Simulation summary

Formula & Space group & Functional & Fe 3d orbital occupancy per atom & Barycentre of the filled part of the Fe 3d band referenced to the valence band edge Ev [eV] & Y 4d orbital occupancy per atom & Barycentre of the filled part of the Y 4d band referenced to the valence band edge Ev [eV] & O 2p orbital occupancy per atom & Barycentre of the filled part of the O 2p band referenced to the valence band edge Ev [eV] \\
\hline
Sr₃YFeO₆ & R-3c & r2SCAN+U & 5.7 & -5.46 & 1.3 & -2.52 & 5.2 & -1.90 \\